Computed values

Formula  Symmetry  System  Method  Remark  Result  lab value
aluminum  -  -  HSE06+D3  -  second-order elastic constant C44 45.4 GPa; second-order elastic constant C66 45.4 GPa  C44 = 28 GPa (single crystal, 300 K)
LaScGa4  P6/mmm, no. 191  -  SevenNet-0 (machine-learned potential)  -  second-order elastic constant C44 20.54 GPa; Poisson's ratio (Voigt–Reuss–Hill average) 0.388; aggregate compressional wave velocity V_P 3.829 km/s; aggregate shear-wave velocity V_S 1.640 km/s; Debye characteristic temperature from elastic data 201.1 K  -
FeIn2Si  P6_3/mmc, no. 194  -  PET-OMat-S (machine-learned potential)  doubtful: it relaxed to a cell whose proportions differ from the given one's by over 8%  second-order elastic constant C44 31.30 GPa; Poisson's ratio (Voigt–Reuss–Hill average) 0.355; aggregate compressional wave velocity V_P 4.226 km/s; aggregate shear-wave velocity V_S 2.004 km/s; Debye characteristic temperature from elastic data 257.8 K  -
SrPt2SiAl  I-4m2, no. 119  -  MACE-MPA-0 (machine-learned potential)  -  second-order elastic constant C44 41.62 GPa; Poisson's ratio (Voigt–Reuss–Hill average) 0.356; aggregate compressional wave velocity V_P 3.695 km/s; aggregate shear-wave velocity V_S 1.748 km/s; Debye characteristic temperature from elastic data 217.1 K  -
RbAuH2  R-3m, no. 166  -  PET-MAD-S 1.6 (machine-learned potential)  doubtful: it relaxed to a cell whose proportions differ from the given one's by over 8%  second-order elastic constant C44 5.93 GPa; Poisson's ratio (Voigt–Reuss–Hill average) 0.306; aggregate compressional wave velocity V_P 1.938 km/s; aggregate shear-wave velocity V_S 1.024 km/s; Debye characteristic temperature from elastic data 118.4 K  -
Hg2Cd4S3Se3  P3m1  -  SevenNet-0 (machine-learned potential)  -  second-order elastic constant C44 11.39 GPa; Poisson's ratio (Voigt–Reuss–Hill average) 0.370; aggregate compressional wave velocity V_P 3.324 km/s; aggregate shear-wave velocity V_S 1.509 km/s; Debye characteristic temperature from elastic data 166.0 K  -
MgPbSe2  P4/mmm, no. 123  -  DFT-PBEsol  -  second-order elastic constant C44 21.36 GPa; Poisson's ratio (Voigt–Reuss–Hill average) 0.260; aggregate compressional wave velocity V_P 3.938 km/s; aggregate shear-wave velocity V_S 2.242 km/s; Debye characteristic temperature from elastic data 253.8 K  -
Ca2PtSn  P4/mmm  -  DFT-PBEsol  -  second-order elastic constant C44 34.61 GPa; intraband plasma frequency ω_p (isotropic average) 5.675 eV; ω_p (basal plane) 6.422 eV; free-carrier plasma energy in the c direction 3.759 eV; product of resistivity and electron mean free path, averaged over directions 15.21 10⁻¹⁶ Ω m²; ρλ perpendicular to the c-axis 12.28 10⁻¹⁶ Ω m²  -
V4CrMn3  P4/mmm, no. 123  -  PET-OMat-S (machine-learned potential)  -  second-order elastic constant C44 75.86 GPa; Poisson's ratio (Voigt–Reuss–Hill average) 0.302; aggregate compressional wave velocity V_P 6.973 km/s; aggregate shear-wave velocity V_S 3.713 km/s; Debye characteristic temperature from elastic data 539.7 K  -
TaRhNi  P6_3/mmc, no. 194  -  PET-OMat-S (machine-learned potential)  -  second-order elastic constant C44 52.84 GPa; Poisson's ratio (Voigt–Reuss–Hill average) 0.371; aggregate compressional wave velocity V_P 4.968 km/s; aggregate shear-wave velocity V_S 2.247 km/s; Debye characteristic temperature from elastic data 311.9 K  -
HfTi2SiC4  P3m1, no. 156  -  PET-OMAD-S (machine-learned potential)  -  second-order elastic constant C44 34.30 GPa; Poisson's ratio (Voigt–Reuss–Hill average) 0.381; aggregate compressional wave velocity V_P 6.194 km/s; aggregate shear-wave velocity V_S 2.717 km/s; Debye characteristic temperature from elastic data 389.7 K  -
RbAlAsH  P6_3mc, no. 186  -  PET-OMAD-S (machine-learned potential)  -  second-order elastic constant C44 22.43 GPa; Poisson's ratio (Voigt–Reuss–Hill average) 0.235; aggregate compressional wave velocity V_P 4.356 km/s; aggregate shear-wave velocity V_S 2.563 km/s; Debye characteristic temperature from elastic data 298.2 K  -
Mo2Al3  P4/m  -  PET-MAD-S 1.6 (machine-learned potential)  -  second-order elastic constant C44 129.4 GPa; Poisson's ratio (Voigt–Reuss–Hill average) 0.264; aggregate compressional wave velocity V_P 6.746 km/s; aggregate shear-wave velocity V_S 3.822 km/s; Debye characteristic temperature from elastic data 512.0 K  -
W2RuCo2Si4  P3m1, no. 156  -  PET-OMat-S (machine-learned potential)  -  second-order elastic constant C44 67.68 GPa; Poisson's ratio (Voigt–Reuss–Hill average) 0.329; aggregate compressional wave velocity V_P 5.693 km/s; aggregate shear-wave velocity V_S 2.874 km/s; Debye characteristic temperature from elastic data 391.4 K  -
CaAl2TiO6  R-3  -  rigid-ion Morse (force field)  -  second-order elastic constant C44 46.03 GPa; Poisson's ratio (Voigt–Reuss–Hill average) 0.292; aggregate compressional wave velocity V_P 7.873 km/s; aggregate shear-wave velocity V_S 4.264 km/s; Debye characteristic temperature from elastic data 626.5 K  -
ordered Hf0.5Ti0.5Ir  P4/mmm, no. 123  1/1 superlattice  SevenNet-l3i5 (machine-learned potential)  -  second-order elastic constant C44 65.42 GPa; Poisson's ratio (Voigt–Reuss–Hill average) 0.393; aggregate compressional wave velocity V_P 4.205 km/s; aggregate shear-wave velocity V_S 1.767 km/s; Debye characteristic temperature from elastic data 234.5 K  -
ZnAlSbTe  R3m, no. 160  -  PET-OMAD-S+D3(BJ) (machine-learned potential)  -  second-order elastic constant C44 23.62 GPa; Poisson's ratio (Voigt–Reuss–Hill average) 0.290; aggregate compressional wave velocity V_P 4.171 km/s; aggregate shear-wave velocity V_S 2.269 km/s; Debye characteristic temperature from elastic data 249.4 K  -
ordered Cs0.5Rb0.5CdBi  P4mm, no. 99  keeping the CsRbMg2Bi2 lattice  PET-MAD-S 1.6 (machine-learned potential)  -  second-order elastic constant C44 7.61 GPa; Poisson's ratio (Voigt–Reuss–Hill average) 0.256; aggregate compressional wave velocity V_P 2.183 km/s; aggregate shear-wave velocity V_S 1.251 km/s; Debye characteristic temperature from elastic data 123.9 K  -
Hf2FeIr2CoGa2  P-4m2  -  DFT (r2SCAN)  doubtful  second-order elastic constant C44 103.9 GPa; largest local spin magnetic moment μ_spin 1.411 Bohr magnetons  -
Hf4AuN2S  P-6m2, no. 187  -  PET-OMat-S (machine-learned potential)  -  second-order elastic constant C44 99.09 GPa; Poisson's ratio (Voigt–Reuss–Hill average) 0.280; aggregate compressional wave velocity V_P 4.601 km/s; aggregate shear-wave velocity V_S 2.543 km/s; Debye characteristic temperature from elastic data 340.6 K  -
Cr6O  P-31m  -  PET-OMat-S (machine-learned potential)  -  second-order elastic constant C44 22.57 GPa; Poisson's ratio (Voigt–Reuss–Hill average) 0.298; aggregate compressional wave velocity V_P 4.267 km/s; aggregate shear-wave velocity V_S 2.288 km/s; Debye characteristic temperature from elastic data 290.8 K  -
Nb7Mo  P4/mmm  -  SevenNet-0 (machine-learned potential)  -  second-order elastic constant C44 2.70 GPa; Poisson's ratio (Voigt–Reuss–Hill average) 0.475; aggregate compressional wave velocity V_P 4.878 km/s; aggregate shear-wave velocity V_S 1.062 km/s; Debye characteristic temperature from elastic data 137.9 K  -